First-principles data

We ran r2SCAN+U on BaV3O8 in P-1 and found that its density of states effective mass for electrons is 3.6 m₀, its effective conduction band density of states (300 K) is 1.7e+20 per cm³, its separation between the lowest conduction band and the next one of the same spin is 0.10 eV, its energy of the opposite-spin conduction band minimum above the CBM is 0.51 eV, its hole effective mass is 12 m₀ and its valence-band density-of-states effective mass is 9.8 m₀.
When Na4SeO5 in I4 is calculated with DFT (r2SCAN), the density of states effective mass for electrons is 0.58 m₀, the effective conduction band density of states (300 K) is 1.1e+19 per cm³, the energy distance from the lowest conduction band to the next is 4.22 eV, the hole effective mass is 21 m₀, the valence-band density-of-states effective mass is 26 m₀ and the effective density of states in the valence band at 300 K is 3.3e+21 per cm³.
When NaTh2P3 in Immm is calculated with r2SCAN+rVV10, the density of states effective mass for electrons is 0.41 m₀, the effective conduction band density of states (300 K) is 6.5e+18 per cm³, the energy distance from the lowest conduction band to the next is 1.29 eV, the hole effective mass is 0.58 m₀, the valence-band density-of-states effective mass is 1.7 m₀ and the effective density of states in the valence band at 300 K is 5.7e+19 per cm³.
We ran r2SCAN+rVV10 on Ca2ZnBi2 in P21/c and found that its density of states effective mass for electrons is 2.5 m₀, its effective conduction band density of states (300 K) is 9.9e+19 per cm³, its energy distance from the lowest conduction band to the next is 0.00 eV, its hole effective mass is 0.26 m₀, its valence-band density-of-states effective mass is 0.31 m₀ and its effective density of states in the valence band at 300 K is 4.3e+18 per cm³.
When VCoSi in F-43m is calculated with DFT (r2SCAN), the density of states effective mass for electrons is 1.0 m₀, the effective conduction band density of states (300 K) is 2.5e+19 per cm³, the energy distance from the lowest conduction band to the next is 0.49 eV, the hole effective mass is 1.1 m₀, the valence-band density-of-states effective mass is 4.6 m₀ and the effective density of states in the valence band at 300 K is 2.5e+20 per cm³.
When Zn2SnF6 in P-31m is calculated with DFT (r2SCAN), the density of states effective mass for electrons is 0.56 m₀, the effective conduction band density of states (300 K) is 1e+19 per cm³, the energy distance from the lowest conduction band to the next is 2.11 eV, the hole effective mass is 1.2 m₀, the valence-band density-of-states effective mass is 1.8 m₀ and the effective density of states in the valence band at 300 K is 6.2e+19 per cm³.
When ZnPdBr6 in C2/m is calculated with r2SCAN+rVV10, the density of states effective mass for electrons is 0.81 m₀, the effective conduction band density of states (300 K) is 1.8e+19 per cm³, the energy distance from the lowest conduction band to the next is 0.23 eV, the hole effective mass is 1.5 m₀, the valence-band density-of-states effective mass is 1.8 m₀ and the effective density of states in the valence band at 300 K is 6.3e+19 per cm³.
We ran DFT (r2SCAN) on YClF2 in Cmcm and found that its density of states effective mass for electrons is 1.1 m₀, its effective conduction band density of states (300 K) is 2.7e+19 per cm³, its energy distance from the lowest conduction band to the next is 0.47 eV, its hole effective mass is 2.3 m₀, its valence-band density-of-states effective mass is 8.2 m₀ and its effective density of states in the valence band at 300 K is 5.9e+20 per cm³.